DFT results

Crystal; Symmetry; Method; Resistivity at 300 K of a square wire 8 nm wide [μΩ cm]
cubic RhNiLiGe; F-43m; DFT (PBEsol); 28.5